First-principles data

## Sc3Zr2N4 (space group R-3m)
r²SCAN results
plasma frequency: 3.47 eV
rms Fermi velocity: 4.36 ×10⁵ m/s
resistivity times mean free path: 18.6 ×10⁻¹⁶ Ω m²
lowest plasma frequency: 1.63 eV
highest plasma frequency: 4.09 eV
resistivity times mean free path along best axis: 13.5 ×10⁻¹⁶ Ω m²

## Ca$_{2}$Pd$_{5}$Sn$_{3}$ (space group Cmc2$_{1}$, #36)
r²SCAN results
plasma frequency: 3.29 eV
rms Fermi velocity: 4.76 ×10⁵ m/s
resistivity times mean free path: 22.6 ×10⁻¹⁶ Ω m²
lowest plasma frequency: 2.07 eV
highest plasma frequency: 4.22 eV
resistivity times mean free path along best axis: 13.7 ×10⁻¹⁶ Ω m²

## Y$_{3}$Se$_{4}$ (space group C2/m, #12)
r2SCAN+rVV10 results
plasma frequency: 2.11 eV
rms Fermi velocity: 3.73 ×10⁵ m/s
resistivity times mean free path: 44.0 ×10⁻¹⁶ Ω m²
lowest plasma frequency: 0.82 eV
highest plasma frequency: 2.87 eV
resistivity times mean free path along best axis: 23.5 ×10⁻¹⁶ Ω m²

## SrPdZn (space group P$\bar{6}$m2, #187)
r²SCAN results
plasma frequency: 5.26 eV
rms Fermi velocity: 8.19 ×10⁵ m/s
resistivity times mean free path: 15.0 ×10⁻¹⁶ Ω m²
lowest plasma frequency: 4.10 eV
highest plasma frequency: 5.75 eV
resistivity times mean free path along best axis: 13.0 ×10⁻¹⁶ Ω m²

## BaCuAl (space group P4/nmm, #129)
r2SCAN+rVV10 results
plasma frequency: 3.94 eV
rms Fermi velocity: 5.38 ×10⁵ m/s
resistivity times mean free path: 17.9 ×10⁻¹⁶ Ω m²
lowest plasma frequency: 2.07 eV
highest plasma frequency: 4.60 eV
resistivity times mean free path along best axis: 13.5 ×10⁻¹⁶ Ω m²

## mattagamite (CoTe$_{2}$)
r²SCAN results
plasma frequency: 3.13 eV
rms Fermi velocity: 5.80 ×10⁵ m/s
resistivity times mean free path: 30.6 ×10⁻¹⁶ Ω m²
lowest plasma frequency: 2.84 eV
highest plasma frequency: 3.39 eV
resistivity times mean free path along best axis: 26.1 ×10⁻¹⁶ Ω m²

## TiV$_{2}$C (space group Cmcm, #63)
r²SCAN results
plasma frequency: 3.29 eV
rms Fermi velocity: 2.58 ×10⁵ m/s
resistivity times mean free path: 13.1 ×10⁻¹⁶ Ω m²
lowest plasma frequency: 2.64 eV
highest plasma frequency: 3.59 eV
resistivity times mean free path along best axis: 10.3 ×10⁻¹⁶ Ω m²

## Ba$_{2}$Rh$_{5}$Ga$_{4}$ (space group Fmmm, #69)
r²SCAN results
plasma frequency: 2.96 eV
rms Fermi velocity: 3.77 ×10⁵ m/s
resistivity times mean free path: 23.4 ×10⁻¹⁶ Ω m²
lowest plasma frequency: 2.19 eV
highest plasma frequency: 3.74 eV
resistivity times mean free path along best axis: 15.9 ×10⁻¹⁶ Ω m²

## TlIn2PaSe4 (space group P2/m)
r2SCAN+rVV10 results
plasma frequency: 1.97 eV
rms Fermi velocity: 3.33 ×10⁵ m/s
resistivity times mean free path: 45.0 ×10⁻¹⁶ Ω m²
lowest plasma frequency: 1.25 eV
highest plasma frequency: 2.57 eV
resistivity times mean free path along best axis: 26.1 ×10⁻¹⁶ Ω m²

## CuAu$_{3}$Ge (space group P2$_{1}$/m, #11)
r²SCAN results
plasma frequency: 5.70 eV
rms Fermi velocity: 9.06 ×10⁵ m/s
resistivity times mean free path: 14.5 ×10⁻¹⁶ Ω m²
lowest plasma frequency: 4.08 eV
highest plasma frequency: 6.93 eV
resistivity times mean free path along best axis: 10.3 ×10⁻¹⁶ Ω m²

## TiSnSe$_{3}$ (space group P2$_{1}$/m, #11)
r2SCAN+rVV10 results
plasma frequency: 1.16 eV
rms Fermi velocity: 2.22 ×10⁵ m/s
resistivity times mean free path: 94.7 ×10⁻¹⁶ Ω m²
lowest plasma frequency: 0.66 eV
highest plasma frequency: 1.39 eV
resistivity times mean free path along best axis: 60.0 ×10⁻¹⁶ Ω m²

## MgZr$_{2}$ (space group R$\bar{3}$m, #166)
r²SCAN results
plasma frequency: 3.44 eV
rms Fermi velocity: 4.90 ×10⁵ m/s
resistivity times mean free path: 20.6 ×10⁻¹⁶ Ω m²
lowest plasma frequency: 1.60 eV
highest plasma frequency: 4.06 eV
resistivity times mean free path along best axis: 14.8 ×10⁻¹⁶ Ω m²

## Ca$_{2}$YPt$_{7}$P$_{3}$ (space group I$\bar{4}$m2, #119)
r²SCAN results
plasma frequency: 2.58 eV
rms Fermi velocity: 3.80 ×10⁵ m/s
resistivity times mean free path: 29.8 ×10⁻¹⁶ Ω m²
lowest plasma frequency: 1.46 eV
highest plasma frequency: 2.98 eV
resistivity times mean free path along best axis: 22.6 ×10⁻¹⁶ Ω m²

## tetragonal BaGd$_{2}$Mn$_{2}$O$_{7}$ (space group P4$_{2}$/mnm, #136)
r2SCAN+U results
plasma frequency: 2.09 eV
rms Fermi velocity: 4.91 ×10⁵ m/s
resistivity times mean free path: 58.6 ×10⁻¹⁶ Ω m²
lowest plasma frequency: 0.03 eV
highest plasma frequency: 2.57 eV
resistivity times mean free path along best axis: 39.1 ×10⁻¹⁶ Ω m²

## CeNi (space group Cmcm)
r²SCAN results
plasma frequency: 3.80 eV
rms Fermi velocity: 2.45 ×10⁵ m/s
resistivity times mean free path: 10.6 ×10⁻¹⁶ Ω m²
lowest plasma frequency: 3.15 eV
highest plasma frequency: 4.27 eV
resistivity times mean free path along best axis: 8.21 ×10⁻¹⁶ Ω m²

## LaEuH$_{5}$ (space group I4$_{1}$md, #109)
r²SCAN results
plasma frequency: 1.06 eV
rms Fermi velocity: 1.19 ×10⁵ m/s
resistivity times mean free path: 82.0 ×10⁻¹⁶ Ω m²
lowest plasma frequency: 0.97 eV
highest plasma frequency: 1.11 eV
resistivity times mean free path along best axis: 76.6 ×10⁻¹⁶ Ω m²

## TmPtP (space group P-6m2)
r²SCAN results
plasma frequency: 4.49 eV
rms Fermi velocity: 6.51 ×10⁵ m/s
resistivity times mean free path: 17.0 ×10⁻¹⁶ Ω m²
lowest plasma frequency: 4.42 eV
highest plasma frequency: 4.61 eV
resistivity times mean free path along best axis: 14.6 ×10⁻¹⁶ Ω m²

## Y$_{3}$In$_{4}$ (space group Immm, #71)
r²SCAN results
plasma frequency: 3.75 eV
rms Fermi velocity: 5.33 ×10⁵ m/s
resistivity times mean free path: 19.8 ×10⁻¹⁶ Ω m²
lowest plasma frequency: 2.70 eV
highest plasma frequency: 4.87 eV
resistivity times mean free path along best axis: 13.0 ×10⁻¹⁶ Ω m²

## LaNi$_{5}$Cu$_{7}$ (space group Imm2, #44)
r²SCAN results
plasma frequency: 3.49 eV
rms Fermi velocity: 3.16 ×10⁵ m/s
resistivity times mean free path: 13.5 ×10⁻¹⁶ Ω m²
lowest plasma frequency: 3.21 eV
highest plasma frequency: 3.74 eV
resistivity times mean free path along best axis: 11.7 ×10⁻¹⁶ Ω m²

## Ca$_{3}$RhCu (space group Pmmn, #59)
r²SCAN results
plasma frequency: 3.36 eV
rms Fermi velocity: 5.17 ×10⁵ m/s
resistivity times mean free path: 23.4 ×10⁻¹⁶ Ω m²
lowest plasma frequency: 2.87 eV
highest plasma frequency: 3.96 eV
resistivity times mean free path along best axis: 16.9 ×10⁻¹⁶ Ω m²

## Y$_{4}$C$_{2}$TeS (space group P$\bar{6}$m2, #187)
r²SCAN results
plasma frequency: 1.57 eV
rms Fermi velocity: 3.89 ×10⁵ m/s
resistivity times mean free path: 82.6 ×10⁻¹⁶ Ω m²
lowest plasma frequency: 0.54 eV
highest plasma frequency: 1.88 eV
resistivity times mean free path along best axis: 58.4 ×10⁻¹⁶ Ω m²

## BaNiSi (space group Pnma, #62)
r²SCAN results
plasma frequency: 1.84 eV
rms Fermi velocity: 2.17 ×10⁵ m/s
resistivity times mean free path: 35.8 ×10⁻¹⁶ Ω m²
lowest plasma frequency: 1.40 eV
highest plasma frequency: 2.31 eV
resistivity times mean free path along best axis: 26.5 ×10⁻¹⁶ Ω m²

## FePd$_{12}$Cu$_{6}$ (space group R$\bar{3}$, #148)
r²SCAN results
plasma frequency: 3.57 eV
rms Fermi velocity: 3.39 ×10⁵ m/s
resistivity times mean free path: 17.9 ×10⁻¹⁶ Ω m²
lowest plasma frequency: 3.09 eV
highest plasma frequency: 4.38 eV
resistivity times mean free path along best axis: 12.6 ×10⁻¹⁶ Ω m²

## Hf$_{2}$PtAl$_{2}$ (space group P4/mbm, #127)
r²SCAN results
plasma frequency: 2.46 eV
rms Fermi velocity: 3.56 ×10⁵ m/s
resistivity times mean free path: 31.5 ×10⁻¹⁶ Ω m²
lowest plasma frequency: 2.29 eV
highest plasma frequency: 2.75 eV
resistivity times mean free path along best axis: 27.0 ×10⁻¹⁶ Ω m²

## TaFeP2 (space group Pnma)
r²SCAN results
plasma frequency: 2.48 eV
rms Fermi velocity: 2.84 ×10⁵ m/s
resistivity times mean free path: 25.4 ×10⁻¹⁶ Ω m²
lowest plasma frequency: 1.89 eV
highest plasma frequency: 2.77 eV
resistivity times mean free path along best axis: 20.0 ×10⁻¹⁶ Ω m²

## RbOsIrP$_{2}$ (space group I$\bar{4}$m2, #119)
r²SCAN results
plasma frequency: 2.89 eV
rms Fermi velocity: 5.26 ×10⁵ m/s
resistivity times mean free path: 33.1 ×10⁻¹⁶ Ω m²
lowest plasma frequency: 0.77 eV
highest plasma frequency: 3.50 eV
resistivity times mean free path along best axis: 23.0 ×10⁻¹⁶ Ω m²

## ZrRu$_{3}$Al$_{2}$ (space group P4/mmm, #123)
r²SCAN results
plasma frequency: 5.76 eV
rms Fermi velocity: 5.51 ×10⁵ m/s
resistivity times mean free path: 9.43 ×10⁻¹⁶ Ω m²
lowest plasma frequency: 5.53 eV
highest plasma frequency: 5.87 eV
resistivity times mean free path along best axis: 9.42 ×10⁻¹⁶ Ω m²

## PrNi2In (space group Pmma)
r²SCAN results
plasma frequency: 3.62 eV
rms Fermi velocity: 4.20 ×10⁵ m/s
resistivity times mean free path: 17.0 ×10⁻¹⁶ Ω m²
lowest plasma frequency: 3.15 eV
highest plasma frequency: 3.93 eV
resistivity times mean free path along best axis: 14.6 ×10⁻¹⁶ Ω m²

## V$_{12}$Sn$_{3}$P (space group Pmmm, #47)
r²SCAN results
plasma frequency: 1.53 eV
rms Fermi velocity: 1.29 ×10⁵ m/s
resistivity times mean free path: 30.8 ×10⁻¹⁶ Ω m²
lowest plasma frequency: 1.44 eV
highest plasma frequency: 1.66 eV
resistivity times mean free path along best axis: 29.5 ×10⁻¹⁶ Ω m²

## TiV2Ru5B2 (space group P4/mbm)
r²SCAN results
plasma frequency: 2.35 eV
rms Fermi velocity: 3.33 ×10⁵ m/s
resistivity times mean free path: 31.3 ×10⁻¹⁶ Ω m²
lowest plasma frequency: 1.33 eV
highest plasma frequency: 3.60 eV
resistivity times mean free path along best axis: 13.6 ×10⁻¹⁶ Ω m²

## La$_{4}$Ni$_{3}$Rh (space group Pmm2, #25)
r²SCAN results
plasma frequency: 3.90 eV
rms Fermi velocity: 4.40 ×10⁵ m/s
resistivity times mean free path: 15.0 ×10⁻¹⁶ Ω m²
lowest plasma frequency: 2.72 eV
highest plasma frequency: 4.42 eV
resistivity times mean free path along best axis: 11.8 ×10⁻¹⁶ Ω m²

## Sr2PdCu4Si3 (space group P-4m2)
r²SCAN results
plasma frequency: 4.70 eV
rms Fermi velocity: 6.04 ×10⁵ m/s
resistivity times mean free path: 14.0 ×10⁻¹⁶ Ω m²
lowest plasma frequency: 2.67 eV
highest plasma frequency: 5.44 eV
resistivity times mean free path along best axis: 10.6 ×10⁻¹⁶ Ω m²